formula  space group  case  measured  method  calculated band gap E<sub>g</sub> [eV]
LiI  Fm-3m  at 0.5 GPa  LiI (Fm-3m) at ambient pressure: band gap 5.9 eV  GW (G0W0@PBE)  5.98